crystal & space group & theory & unit cell volume [Å³] & number of atoms in the cell \\
\hline
NbTa$_{2}$PO$_{10}$ & Pmm2 & r2SCAN meta-GGA & 160.2 & 14 \\